Simulation summary

Within PBEsol + spin-orbit coupling, epsilon-HfH2 [I4/mmm, No. 139] is found to have a plasma energy (a) of 3.5 eV and a plasma energy (c) of 3.6 eV.
Na4Y3NpSe8 [R-3m] was studied in r²SCAN+rVV10 shifted to the HSE06 gap, where its refractive index at long wavelengths equals 2.37, its electronic permittivity equals 5.60, its refractive index at 589 nm equals 2.62, its birefringence at long wavelengths equals 0.202, its birefringence at 589 nm equals 0.418 and its onset of direct absorption at 1 per μm equals 2.03 eV.
TiPtBi [R-3m, No. 166] was studied in r²SCAN+rVV10, where its states at the Fermi level equals 0.54 per eV per atom.
Within r2SCAN, YIr2Al10 [Cmcm] is found to have a shear modulus of 81.5 GPa, a Young's modulus of 202 GPa, a Poisson ratio of 0.24, a density of 5.92 g/cm³, a hydrostatic bulk modulus of 130 GPa and a universal anisotropy index of 0.03.
FrCaAsO4 [P21/m, No. 11] was studied in HSE06, where its calculated least direct gap equals 5.45 eV, its calculated band gap with spin-orbit coupling equals 5.45 eV and its calculated least direct gap with spin-orbit coupling equals 5.45 eV.
Within r²SCAN+rVV10, La4GeBiSe2 [P2/m, No. 10] is found to have an electrons per atom (filled shells, La 5d) of 2.0, an electrons per atom (filled shells, La 4f) of 0.2, a band centre from the Fermi level (filled shells, La 4f) of -1.92 eV, an electrons per atom (filled shells, Ge 4s) of 1.4, a band centre from the Fermi level (filled shells, Ge 4s) of -7.59 eV and an electrons per atom (filled shells, Ge 4p) of 3.1.
K8At3Br4 [C2/m, No. 12] was studied in r²SCAN+rVV10, where its formation energy equals -1.6 eV per atom.
Within r²SCAN+rVV10, SrSn2Se4 [I222] is found to have a mean Bader basin volume (Sr) of 19.8 Å³, a mean Bader basin volume (Sn) of 22.0 Å³ and a mean Bader basin volume (Se) of 35.0 Å³.
magnesium telluride (11-20) [P63mc] grown on zirconia(001) [P42/nmc] was studied in r²SCAN+rVV10, where its work of separation equals 0.80 J/m², its shortest distance across equals 1.95 Å and its interface dipole equals 0.30 eV.
Within r²SCAN+rVV10, Cr4GeTe8 [F-43m] (remark: metallic, and in good metals electrons carry most of the heat) is found to have a bulk over shear modulus of 2.52, a longitudinal sound speed of 3.24 km/s, a transverse sound speed of 1.65 km/s, a mean sound speed of 1.85 km/s, a Debye temperature of 182 K and a minimum lattice thermal conductivity of 0.40 W/(m K).
Within G0W0@HSE06, Na2CdGe2Se6 [Cc, No. 9] (on the r2SCAN+rVV10 structure) is found to have a calculated band gap of 3.2 eV.
Within r²SCAN + spin-orbit coupling, p-type transport in TbCuPb [P63mc, No. 186] (remark: The undoped crystal's own electrons and holes change the coefficient by 10 μV/K or more up to 10²⁰ per cm³ at 300 K, up to 10²⁰ at 600 K and up to 10²¹ at 900 K, and the second set's often at heavier doping and lower temperature too. Those values, of which some even have their sign reversed, hang on the overlap, and on giving electrons and holes the same relaxation time. r2SCAN can close a real gap. In the DFT code and without spin-orbit coupling, HSE06 gives these bands no gap) is found to have a Seebeck coefficient at 600 K (doping 1e+18 per cm³) of -28 μV/K, a Seebeck coefficient at 600 K (doping 1e+19 per cm³) of -28 μV/K, a Seebeck coefficient at 600 K (doping 1e+20 per cm³) of -27 μV/K and a Seebeck coefficient at 600 K (doping 1e+21 per cm³) of 13 μV/K.
Within r2SCAN, Pd4AgGa [Cmmm, No. 65] is found to have an absorption of a small sphere in water (400 to 700 nm) of 21 μm²/μm³ and an absorption of a small sphere in water (700 to 1350 nm) of 5.0 μm²/μm³.
Within r²SCAN+rVV10 with HSE06 band edges, a niobium(110)/lithium gallate (010) stack is found to have an electron barrier of 0.83 eV.
Within r2SCAN, SrRh6Ga12 [R-3m, No. 166] is found to have a colour CIELAB (L*) of 76, a colour CIELAB (a*) of 4, a colour CIELAB (b*) of 0.00 and a colour CIELAB (C*) of 4.
Within r2SCAN, CaAg8Ga4 [I4/mmm, No. 139] is found to have a mean Bader charge (Ca) of 1.44 e, a mean Bader charge (Ag) of -0.23 e and a mean Bader charge (Ga) of 0.09 e.
Within r2SCAN, orthorhombic CaZrO3 [Pnma, No. 62] is found to have a rms displacement along one axis at 0 K (Ca) of 0.049 Å, a rms displacement along one axis at 0 K (Zr) of 0.032 Å and a rms displacement along one axis at 0 K (O) of 0.058 Å.
Within r2SCAN, Ti4VAu3 [P4/mmm] is found to have a nearest neighbours (Ti–V) of 2.66 Å and a nearest neighbours (Ti–Au) of 2.80 Å.
fergusonite LaNbO4 was studied in r²SCAN with independent particles and HSE06's gap, at 589 nm, where its birefringence at 589 nm, if that lies below the direct gap equals 0.089 and its refractive index at 589 nm, if that lies below the direct gap equals 2.12.
Within r2SCAN, Y2Rh3Sb [P63/mmc, No. 194] is found to have a resistivity times mean free path along worst axis of 41.0 ×10⁻¹⁶ Ω m².
Ta2PdS6 [C2/m] was studied in r²SCAN+rVV10, where its plasma frequency equals 0.80 eV, its rms Fermi velocity equals 2.56 ×10⁵ m/s, its resistivity times mean free path equals 228 ×10⁻¹⁶ Ω m², its lowest plasma frequency equals 0.16 eV, its highest plasma frequency equals 1.30 eV and its resistivity times mean free path along best axis equals 91.8 ×10⁻¹⁶ Ω m².
Within r²SCAN+U+rVV10, brucite-type Mn(OH)2 is found to have a field gradient Vzz (Mn) of 2.28 ×10²¹ V/m², a field gradient's asymmetry (Mn) of 0.03, a quadrupole coupling size (Mn) of 18.2 MHz, a highest NQR line (Mn) of 5.46 MHz, a field gradient Vzz (O) of 11.9 ×10²¹ V/m² and a field gradient's asymmetry (O) of 0.00.
Within PBEsol, Pd6In [R-3, No. 148] is found to have a density of states within about 0.2 eV of the Fermi level of 0.872 states/eV per atom.
aluminum(100) [Fm-3m] grown on lead telluride (100) [Fm-3m] was studied in r²SCAN+rVV10, where its shortest distance across equals 2.80 Å and its interface dipole equals 0.291 eV.
Within PET-OMat-S (machine-learned potential), LiOsCl6 [P-1, No. 2] is found to have an elastic Debye temperature of 162.7 K.
Sc5GeS4 [I4/m, No. 87] was studied in PBEsol, where its volume equals 18 Å³ per atom.
A H interstitial in MgCdTe2 [R3m, No. 160] (in the growth that favours it most) was studied in r²SCAN+rVV10 with HSE06 band edges, where its formation energy with Fermi level at valence band top (charge +1) equals 0.99 eV and its formation energy with Fermi level at valence band top (charge -1) equals 3.14 eV.
Within r²SCAN, for the best-conducting or the mean polarisation, HgCd3 [P63/mmc, No. 194] is found to have an energy of the lowest plasmon for the best-conducting or the mean polarisation of 7.65 eV.
monoclinic CrS was studied in rVV10, where its spin moment of Cr equals 2.99 μB. As measured, CrS (C2/c) has an ordered moment of 3.4 μB (for Cr, 77 K).
BaAu2HfSe3S [P1] was studied in DD-RSH-CAM, where its calculated band gap equals 1.8 eV.
La2Cu7Zn2Al [P2/m, No. 10] was studied in r2SCAN, where its resistivity times mean free path along worst axis equals 19.6 ×10⁻¹⁶ Ω m².
Within HSE06, MgV5O10 [P1, No. 1] is found to have a calculated band gap of 1.2 eV.